compound; symmetry; theory; largest static nonlinear optical coefficient d for parallel polarisations [pm/V]; static powder d_eff [pm/V]
As1 Ga1 O8 P2; C2/c, #15; the static χ⁽²⁾, static, by perturbation theory; 0.00; 0.00